{"compound": "Cu2ZnGeSe4", "space_group": "I-4", "method": "B1WC", "conventional cell volume (Z = 2) [Å³]": 340.1}
{"compound": "AlTi4N3", "space_group": "P63/mmc", "method": "vdW-DF3-opt2", "cell volume [Å³]": 178.9, "number of atoms in the cell": 16}